Simulation summary

[r2SCAN meta-GGA] tetragonal ZnBe3Te4 [I-42m, no. 121]: bulk modulus K = 57 GPa
[EAM (force field)] Ni5CoPd3Pt [Pmm2]: bulk modulus K = 171 GPa
[r2SCAN meta-GGA] Ca2MgPt2Sn3 [Cm]: bulk modulus K = 74 GPa
[r2SCAN meta-GGA] MnFe3Pd12 [P4/mmm]: bulk modulus K = 181 GPa
[r²SCAN+rVV10] TcC3O3Cl [I-43m]: bulk modulus K = 15 GPa
[vdW-DF3-opt2] cubic RbCaF3: bulk modulus K = 54 GPa; vs observed: bulk modulus = 50.33 GPa (perovskite, 298 K, adiabatic, ultrasonic pulse)
[r2SCAN meta-GGA] trigonal NiAgBi2 [P-3m1, no. 164]: bulk modulus K = 76 GPa
[r2SCAN meta-GGA] orthorhombic Sr2PdF6 [Cmce, no. 64]: bulk modulus K = 72 GPa
[r2SCAN meta-GGA] triclinic Cu2RhTeO6 [P-1, no. 2]: bulk modulus K = 112 GPa
[MACE-MPA-0 (machine-learned potential)] rhombohedral NaBi2TaO6 [R3, no. 146], 50% unlike-species pairs, R3 ordering: bulk modulus K = 80 GPa
[EAM (force field)] trigonal CoAgAl2 [P-3m1, no. 164] (remark: doubtful: it relaxed to a cell whose proportions differ from the given one's by over 8%): bulk modulus K = 109 GPa
[r²SCAN+rVV10] monoclinic C6H6N2O2 [P21/c, no. 14]: bulk modulus K = 24 GPa
[r2SCAN meta-GGA] monoclinic Ca2CrN3 [C2/c, no. 15]: bulk modulus K = 99 GPa
[r2SCAN meta-GGA] monoclinic RbEu(SO4)2 [C2/c, no. 15]: bulk modulus K = 34 GPa
[r²SCAN+rVV10] monoclinic Ba8Rh2F [C2/m, no. 12]: bulk modulus K = 10 GPa
[r2SCAN meta-GGA] tetragonal CaLa2GaO [P4/mmm, no. 123]: bulk modulus K = 67 GPa